Calculated properties

crystal & theory & result \\
\hline
NaCl-type LaBi (100)/tetragonal AlGaAs$_{2}$ (112) [zincblende (110)] interface & r2SCAN+rVV10 & shortest nearest-neighbor distance across the interface 2.74 Å; potential step due to the interface dipole -0.832 eV \\
I4/mmm TiAl3(112) on I41/a CaMoO4(001) & r2SCAN+rVV10 & shortest nearest-neighbor distance across the interface 1.81 Å; potential step due to the interface dipole -0.105 eV \\
Fm-3m PtIn2(111) on R-3 MgTiO3(0001) & r2SCAN+rVV10 & shortest nearest-neighbor distance across the interface 2.42 Å; potential step due to the interface dipole 1.03 eV \\
monoclinic Nb$_{2}$O$_{5}$ (111)/SiO$_{2}$ (110) (I-42d) interface & r2SCAN+rVV10 & shortest nearest-neighbor distance across the interface 1.65 Å \\
cubic InSb (100)/tetragonal CdZnTe$_{2}$ (001) [zincblende (100)] interface, lattice match 4 & r2SCAN+rVV10 & distance between the closest film and substrate atoms 2.59 Å \\
hexagonal C (0001)/trigonal SnS$_{2}$ (0001) interface & r2SCAN+rVV10 & shortest nearest-neighbor distance across the interface 3.41 Å; potential step due to the interface dipole -1.04 eV \\
tetragonal TiAl (101)/tetragonal SnO$_{2}$ (101) interface & r2SCAN+rVV10 & shortest nearest-neighbor distance across the interface 1.79 Å; potential step due to the interface dipole -0.98 eV \\
Fm-3m Cu(100) on F-43m InP(100), fit 2 & r2SCAN+rVV10 & shortest nearest-neighbor distance across the interface 2.26 Å; potential step due to the interface dipole -1.38 eV \\
C49 ZrSi$_{2}$ (010)/cubic SrO (100) interface & r2SCAN+rVV10 & shortest nearest-neighbor distance across the interface 2.26 Å; potential step due to the interface dipole 2.72 eV \\
D8m W$_{5}$Si$_{3}$ (101)/orthorhombic BiVO$_{4}$ (010) interface & r2SCAN+rVV10 & shortest nearest-neighbor distance across the interface 1.99 Å; potential step due to the interface dipole -0.29 eV \\
A15 Nb$_{3}$Au (111)/zircon-type YVO$_{4}$ (100) interface & r2SCAN+rVV10 & shortest nearest-neighbor distance across the interface 2.02 Å; potential step due to the interface dipole -0.696 eV \\
cubic Fe$_{4}$N (111)/rhombohedral Al$_{2}$O$_{3}$ (01-12) interface & r2SCAN+rVV10 & shortest nearest-neighbor distance across the interface 1.97 Å; potential step due to the interface dipole 1.02 eV \\
Cu3Au-type HfIr$_{3}$ (100)/orthorhombic Sr$_{3}$Sn$_{2}$O$_{7}$ (100) interface & r2SCAN+rVV10 & shortest nearest-neighbor distance across the interface 2.09 Å; potential step due to the interface dipole 3.53 eV \\
tetragonal Pt$_{2}$Si (100)/cubic LaP (100) interface & r2SCAN+rVV10 & shortest nearest-neighbor distance across the interface 2.40 Å; potential step due to the interface dipole 1.78 eV \\
hexagonal Ti$_{2}$AlC (0001)/rhombohedral InF$_{3}$ (0001) interface & r2SCAN+rVV10 & shortest nearest-neighbor distance across the interface 2.10 Å; potential step due to the interface dipole -1.04 eV \\
tetragonal NbRu (101)/cubic ZnS (110) interface & r2SCAN+rVV10 & shortest nearest-neighbor distance across the interface 2.41 Å; potential step due to the interface dipole 0.164 eV \\